Computed values

Ga3InAu in P2_1/m by r2SCAN meta-GGA => volume-specific absorption cross-section σ_abs/V of a small sphere in H₂O (400–700 nm) 6.9 μm²/μm³, volume-specific absorption cross-section σ_abs/V of a small sphere in H₂O (700–1350 nm) 1.7 μm²/μm³
ErHoO2S in P3m1 by r2SCAN meta-GGA => shortest Er–O bond length 2.24 Å, shortest Ho–O bond length 2.24 Å, shortest Er–S bond length 2.85 Å
HfZr2S3Te3 in P1, Cl substituting for S (next to 2 Hf and 1 Zr), 1 in 12 by r2SCAN+D3(BJ) => near-Fermi-level density of states (DOS, window half-width ≈ 0.4 eV) 0.240 states/eV per atom
CaSiF6 in R-3 by r2SCAN meta-GGA => elastic modulus c15 -12.1 GPa
Au8ZnGe2 in C2/m by r2SCAN meta-GGA => shortest Au–Ge bond length 2.60 Å, shortest Au–Zn bond length 2.63 Å
AlSe in P6_3/mmc, calculated at 600 K by r2SCAN+rVV10 => phonon frequency below which 50% of the heat is carried for a grain size of 100 nm 82 cm-1, phonon frequency below which 90% of the heat is carried for a grain size of 100 nm 119 cm-1
AuBiS2 in R-3m by SevenNet-0 (machine-learned potential) (remark: without LO-TO splitting) => maximum zone-center phonon frequency (no LO-TO splitting) 222 cm-1
LaBSe3 in P2_1/c by r2SCAN shifted to the HSE06 gap => n(0) 2.78, optical dielectric constant 7.73, refractive index at 589 nm 3.22, birefringence Δn at long wavelengths 0.386, Δn(589 nm) 0.834, threshold energy for direct absorption of 1 per micrometer 2.26 eV
PdHfSc2 in P4/mmm by r2SCAN meta-GGA => plasma frequency 3.35 eV, RMS Fermi velocity 3.30 ×10⁵ m/s, ρ·λ 15.7 ×10⁻¹⁶ Ω m², ω_p,min 2.20 eV, maximum plasma frequency 3.80 eV, figure of merit ρλ along the optimal transport axis 12.4 ×10⁻¹⁶ Ω m²
Yb(SeO3)F in P-1 by r2SCAN meta-GGA => formation energy from the elements -2.37 eV/atom
Zr2Ni/AlGaN2 (10-10) Schottky junction by r2SCAN with HSE06 band edges (remark: this method failed its lab check) => electron Schottky barrier 1.95 eV, hole Schottky barrier 2.23 eV
PbHfAlNaO6 in R3 by G0W0+BSE => electron–hole binding energy of the lowest direct excitonic state 0.568 eV, energy of the first bright exciton 3.551 eV, RI at 589 nm (incl. excitons) 2.145
Na3FeSc2Ir2O9 in P-6m2 by r2SCAN meta-GGA => decomposition energy ΔE_d (compound minus competing phases) 68 meV/atom
In4Pt4Dy in P6_3/mmc by r2SCAN meta-GGA => imaginary dielectric function ε_2 (interband only) at 0.5 eV 54, imaginary dielectric function ε_2 (interband only) at 0.75 eV 37, imaginary dielectric function ε_2 (interband only) at 1 eV 25, imaginary dielectric function ε_2 (interband only) at 1.25 eV 16, imaginary dielectric function ε_2 (interband only) at 1.5 eV 18, imaginary dielectric function ε_2 (interband only) at 2 eV 16
C18H15Cl3N2Zn in P-1 by r2SCAN+rVV10 => conduction-band effective mass at 6° to the b direction 36 mₑ, electron effective mass at 10° from the normal to the bc plane 40 mₑ
SnCa6O8 in Fm-3m by r2SCAN meta-GGA => max. phonon frequency 583 cm-1, zone-center wavenumber ν_LO of the highest longitudinal mode 583 cm-1, centroid of the phonon DOS 311 cm-1, Debye temperature from the first moment of the phonon density of states 596 K, width of the largest phonon bandgap 0 cm-1, ZPE 57.8 meV/atom
orthorhombic perovskite CoYO3 by r2SCAN with HSE06 band edges (remark: only lower bounds) => p-type pinning level above the valence band edge 0.10 eV, n-type Fermi-level limit below the conduction band edge 0.44 eV
monoclinic LaSc3B4O12(11-1) in C2/c, O-terminated, with 2 O beneath by r2SCAN meta-GGA => occupied surface-state energy relative to the VBM 0.44 eV, unoccupied surface-state depth (E_c − E_ss) 0.34 eV, scalar surface stress ½ Tr f (positive if tensile) 1.7 N/m
kurgantaite SrCaB5O9Cl·H2O by r2SCAN meta-GGA => n for E ∥ (θ = 46° from z, φ = −115° from x) 1.651, n for E ∥ (θ = 45° from z, φ = 77° from x) 1.654, n for E ∥ (θ = 84° from z, φ = −19° from x) 1.682
C15 Co2Nb in Fd-3m, uniaxially strained by +2% along [111] by DFT (PBEsol) => minimum optical phonon frequency ω_min at the Γ point (imaginary modes negative) -82.03 cm-1
IrLa3O7 in Cmcm by HSE06 hybrid DFT => calculated band gap 1.38 eV
Ti4Ag2O9 in C2/m, substitutional F impurity at the O site, chemical potentials from equilibrium with the compound's decomposition products, position 4i, (x, y, z) = (0.48, 0, 0.14) by r2SCAN with HSE06 band edges (remark: further charges may be stable) => formation energy (E_F = E_g/2) 0.85 eV
melt-quenched amorphous Ge42Se29Te29 by r2SCAN+rVV10 (remark: a learned potential made the glass) => constant-volume specific heat (harmonic approximation, 100 K) 0.204 J/g·K, constant-volume specific heat (harmonic approximation, 150 K) 0.237 J/g·K, constant-volume specific heat (harmonic approximation, 200 K) 0.252 J/g·K, constant-volume specific heat (harmonic approximation, 250 K) 0.260 J/g·K, constant-volume specific heat (harmonic approximation, 300 K) 0.265 J/g·K, constant-volume specific heat (harmonic approximation, 400 K) 0.269 J/g·K
Ir7Co in Fm-3m by r2SCAN meta-GGA => local magnetic moment on Co 2.28 μB
C17H16O4S in Cc by r2SCAN+rVV10 => shortest H–O bond length 0.98 Å, shortest C–H bond length 1.08 Å, shortest C–O bond length 1.20 Å, d_NN(C–C) 1.38 Å, shortest C–S bond length 1.76 Å
Ba2PO3N in Pnma, positive charge carriers (holes) by r2SCAN + spin-orbit coupling => thermoelectric power (TEP) at 300 K with doping of 1e+18 per cubic centimetre 644 uV/K, thermoelectric power (TEP) at 300 K with doping of 1e+19 per cubic centimetre 446 uV/K, thermoelectric power (TEP) at 300 K with doping of 1e+20 per cubic centimetre 253 uV/K, thermoelectric power (TEP) at 300 K with doping of 1e+21 per cubic centimetre 88 uV/K
K4CuAuSb2 in C2/m by r2SCAN+rVV10 => Sb 5s orbital occupancy per atom 1.7, Sb 5s-band center vs. VBM (occupied states) -8.49 eV, Sb 5p orbital occupancy per atom 4.5, Sb 5p-band center vs. VBM (occupied states) -1.34 eV
InScSb2Te6 in Imm2 by HISS (remark: doubtful: it relaxed to a cell whose proportions differ from the given one's by over 8%) => calculated band gap 0.24 eV
LiFeAs in P4/nmm by r2SCAN meta-GGA => maximum local moment m_max 2.82 μB, μ_0M 0.00 T, magnitude of the spin polarisation of the Fermi-level density of states 0.00 %, E(lowest non-FM order) − E(FM) -121 meV per magnetic atom
HfTi2Ni3PdAs4 in Pm by r2SCAN meta-GGA => rms atomic displacement of hafnium per Cartesian direction at 0 K 0.030 Å, rms atomic displacement of titanium per Cartesian direction at 0 K 0.042 Å, rms atomic displacement of nickel per Cartesian direction at 0 K 0.042 Å, rms atomic displacement of palladium per Cartesian direction at 0 K 0.037 Å, rms atomic displacement of arsenic per Cartesian direction at 0 K 0.037 Å
Zn2GaAl in R-3m, (0001) surface by r2SCAN+rVV10 => surface formation energy 0.65 J/m²
InCu2BaS4 in I-42m by optB88-vdW (remark: doubtful: it includes the strain energy of another functional's geometry) => formation energy from the elements -0.95 eV/atom